With hybrid DFT (HSE06), we obtain for substitutional C on the Hf site in HfO2 glass (site average) (remark: this method missed its lab check; a learned potential made the glass) a vertical level above valence band (charge -1 to 0) of 1.92 eV, a vertical level below conduction band (charge -1 to 0) of 3.70 eV, a vertical level above valence band (charge -2 to -1) of 0.96 eV and a vertical level below conduction band (charge -2 to -1) of 4.67 eV.